Calculations on holes in Mg2HgS3 (space group Fdd2) with HSE06 with spin–orbit coupling yield a maximum S²σ/τ at room temperature of 11 ×10¹⁰ W/(m K² s), a maximum S²σ/τ at 600 K of 24 ×10¹⁰ W/(m K² s) and a maximum S²σ/τ at 900 K of 30 ×10¹⁰ W/(m K² s).
With PBE0, we obtain for the Y_{Hf}-W_{Hf} complex in ordered Hf0.5Zr0.5O2 (space group Pc) (an ordered alloy) (remark: some electrons of W_Hf–Y_Hf(-4) may be the host's own) a (2-/4-) defect level above the top of the valence band of 5.48 eV.
Calculations on Er3Cu4Sn4 (space group C2/m) with r²SCAN yield a real part of the dielectric constant at a wavelength of 633 nm of 6.8 and an imaginary permittivity ε″ at 633 nm of 18.
With HSE, we obtain for LiTl3U3S8 (space group R-3m) a computed VBM–CBM gap of 2.17 eV.